According to r2SCAN shifted to the HSE06 gap, RbTlCr<sub>2</sub>O<sub>8</sub> (P-3) has a refractive index at 589 nm (E ⊥ c) of 2.11 and a refractive index for 589 nm light polarised parallel to the c-axis of 2.16.
At the r2SCAN shifted to the HSE06 gap level, CsRbTiO3 (C2/c) shows a refractive index n along [100] at λ = 589 nm of 1.79, a n(589 nm, E ⊥ ab) of 1.89 and an index of refraction for b-polarized light (589 nm) of 1.89.
According to r2SCAN+rVV10 shifted to the HSE06 gap, Tm<sub>2</sub>H<sub>2</sub>BrCl<sub>3</sub> (P3m1) has a refractive index at 589 nm (E ⊥ c) of 2.07 and a refractive index for 589 nm light polarised parallel to the c-axis of 1.97.
According to r2SCAN shifted to the HSE06 gap, La<sub>6</sub>NiGe<sub>2</sub>S<sub>14</sub> (P3) has a refractive index at 589 nm (E ⊥ c) of 2.62 and a refractive index for 589 nm light polarised parallel to the c-axis of 2.59.
At the r2SCAN shifted to the HSE06 gap level, La<sub>2</sub>YTaO<sub>7</sub> (Cmcm) shows a refractive index n along [100] at λ = 589 nm of 2.08, an index of refraction for b-polarized light (589 nm) of 2.08 and a refractive index for 589 nm light polarised parallel to the c-axis of 2.05.
According to r2SCAN shifted to the HSE06 gap, Pb2CuNpO6 (C2/m) has an index of refraction for 589 nm light polarized perpendicular to the bc-plane of 2.46, an index of refraction for b-polarized light (589 nm) of 2.49 and a refractive index for 589 nm light polarised parallel to the c-axis of 2.53.
According to r2SCAN+rVV10 shifted to the HSE06 gap, MoO<sub>2</sub>Cl<sub>2</sub>·H<sub>2</sub>O (Pmn2<sub>1</sub>) has a refractive index n along [100] at λ = 589 nm of 2.25, an index of refraction for b-polarized light (589 nm) of 2.14 and a refractive index for 589 nm light polarised parallel to the c-axis of 1.96.
According to r2SCAN shifted to the HSE06 gap, RbTaTeO<sub>6</sub> (Imma) has a refractive index n along [100] at λ = 589 nm of 1.88, an index of refraction for b-polarized light (589 nm) of 1.98 and a refractive index for 589 nm light polarised parallel to the c-axis of 1.92.
According to r2SCAN+U shifted to the HSE06 gap, Cs<sub>2</sub>CrIF<sub>6</sub> (I4/mmm) has a refractive index at 589 nm (E ⊥ c) of 1.57 and a refractive index for 589 nm light polarised parallel to the c-axis of 1.66.
At the r2SCAN shifted to the HSE06 gap level, Li4OsH6 (R-3c) shows a refractive index at 589 nm (E ⊥ c) of 2.03 and a refractive index for 589 nm light polarised parallel to the c-axis of 2.05.
At the r2SCAN+rVV10 shifted to the HSE06 gap level, MnAs2S4 (C2/m) shows a n(589 nm, E ⊥ ab) of 3.23, an index of refraction for b-polarized light (589 nm) of 3.63 and a refractive index n along [100] at λ = 589 nm of 3.61.
At the r2SCAN+rVV10 shifted to the HSE06 gap level, C<sub>16</sub>H<sub>11</sub>NOS<sub>2</sub> (P-1) shows a RI at 589 nm (vibration direction 38° from b) of 1.73, a refractive index (589 nm, 31° from c) of 2.02 and a RI at 589 nm (vibration direction 52° from a) of 2.23.
According to r2SCAN shifted to the HSE06 gap, Rb3NpF6 (P21/c) has a refractive index (589 nm, 16° from c) of 1.46, an index of refraction for b-polarized light (589 nm) of 1.46 and a RI at 589 nm (vibration direction 49° from a) of 1.49.
At the r2SCAN+rVV10 shifted to the HSE06 gap level, C28H26N4S4 (P-1) shows a RI at 589 nm (vibration direction 54° from a) of 0.04, a RI at 589 nm (vibration direction 23° from b) of 1.54 and a refractive index (589 nm, 32° from c) of 2.06.
At the r2SCAN+U shifted to the HSE06 gap level, Sr<sub>2</sub>FeGaO<sub>5</sub> (Cmc2<sub>1</sub>) shows a refractive index n along [100] at λ = 589 nm of 2.05, an index of refraction for b-polarized light (589 nm) of 2.00 and a refractive index for 589 nm light polarised parallel to the c-axis of 1.94.
At the r2SCAN+rVV10 shifted to the HSE06 gap level, C17H14N2O (P-1) shows a refractive index (589 nm, 47° from c) of 1.60, a RI at 589 nm (vibration direction 35° from b) of 1.93 and a RI at 589 nm (vibration direction 36° from a) of 2.10.